Computed values

Mg2YLa (No. 123); r2SCAN meta-GGA; shortest Y–Mg bond length: 3.29 Å; shortest La–Mg bond length: 3.46 Å
SmCoH6 (R-3m); r2SCAN meta-GGA; shortest Co–H bond length: 1.51 Å; shortest Sm–H bond length: 2.42 Å
Fe2OBr2 (Fddd); r²SCAN+U; shortest Fe–O bond length: 2.06 Å; shortest Fe–Br bond length: 2.60 Å
InRhNiTi (No. 216); r2SCAN meta-GGA; shortest Ni–In bond length: 2.68 Å; shortest Ti–Ni bond length: 2.68 Å; shortest Ti–Rh bond length: 2.68 Å
Pd2Mg4Y (No. 136); r2SCAN meta-GGA; shortest Mg–Pd bond length: 2.68 Å; shortest Y–Pd bond length: 2.98 Å
Fe4LaCa3O12 (No. 6); r²SCAN+U; shortest Fe–O bond length: 1.90 Å; shortest Ca–O bond length: 2.33 Å; shortest La–O bond length: 2.42 Å
Ir2ZnBa4O10 (No. 36); r2SCAN meta-GGA; shortest Ir–O bond length: 1.89 Å; shortest Zn–O bond length: 1.89 Å; shortest Ba–O bond length: 2.47 Å
Ag5MgBa6 (No. 65); r2SCAN meta-GGA; shortest Ba–Ag bond length: 3.45 Å; shortest Ba–Mg bond length: 3.63 Å
CsTlGa2Br8 (R-3); r²SCAN+rVV10; shortest Ga–Br bond length: 2.33 Å; shortest Tl–Br bond length: 3.31 Å; shortest Cs–Br bond length: 3.73 Å
PaLiAsO (No. 129); r2SCAN meta-GGA; shortest Pa–O bond length: 2.35 Å; shortest Li–As bond length: 2.58 Å
AlBaGe (No. 187); r2SCAN meta-GGA; shortest Al–Ge bond length: 2.51 Å; shortest Ba–Al bond length: 3.62 Å
NaFr2At (No. 123); r²SCAN+rVV10; shortest Fr–At bond length: 4.10 Å; shortest Fr–Na bond length: 4.56 Å
NH5VO6P (No. 29); r²SCAN+rVV10; shortest H–O bond length: 1.01 Å; shortest N–H bond length: 1.03 Å; shortest P–O bond length: 1.51 Å; shortest V–O bond length: 1.59 Å
AgMn2Zr3 (No. 123); r2SCAN meta-GGA; shortest Zr–Mn bond length: 2.90 Å; shortest Zr–Ag bond length: 3.05 Å
SmPr2Cs3Se6 (No. 12); r²SCAN+rVV10; shortest Sm–Se bond length: 2.95 Å; shortest Pr–Se bond length: 3.00 Å; shortest Cs–Se bond length: 3.58 Å
Ca2Pd3P (R-3m); r2SCAN meta-GGA; shortest Pd–P bond length: 2.59 Å; shortest Ca–Pd bond length: 2.98 Å
Ca6Sb2ON (No. 225); r2SCAN meta-GGA; shortest Ca–N bond length: 2.39 Å; shortest Ca–O bond length: 2.43 Å; shortest Ca–Sb bond length: 3.40 Å
Mo3Cr3Ge2 (Pmm2); r2SCAN meta-GGA; nearest-neighbour Cr–Cr distance: 2.36 Å; shortest Mo–Cr bond length: 2.38 Å; nearest-neighbour Mo–Mo distance: 2.44 Å; shortest Cr–Ge bond length: 2.63 Å
inverse weberite MnFeF5·2H2O; r²SCAN+U; shortest O–H bond length: 0.97 Å; shortest H–F bond length: 1.84 Å; shortest Fe–F bond length: 1.93 Å; shortest Mn–F bond length: 2.11 Å
Au3Ba (No. 47); r2SCAN meta-GGA; nearest-neighbour Au–Au distance: 2.67 Å; shortest Ba–Au bond length: 3.44 Å
Tm2Te4O11 (No. 15); r2SCAN meta-GGA; shortest Te–O bond length: 1.84 Å; shortest Tm–O bond length: 2.20 Å
Ir2Ru (No. 139); r2SCAN meta-GGA; shortest Ru–Ir bond length: 2.68 Å
Pd5Fe3 (No. 65); r2SCAN meta-GGA; shortest Fe–Pd bond length: 2.62 Å
Ce2PuN2Te2 (C2/m); r2SCAN meta-GGA; shortest Pu–N bond length: 2.20 Å; shortest Ce–N bond length: 2.34 Å; shortest Pu–Te bond length: 3.10 Å